r²SCAN run on Cs2SeO3 (cesium selenite) [P-3m1, trigonal] finished: cell volume V (Z = 2) = 301.4 Å³
GGA-PBEsol run on Sc2TiAlO6 [P4/mmm] finished: cell volume V = 102.1 Å³, number of formula units Z = 1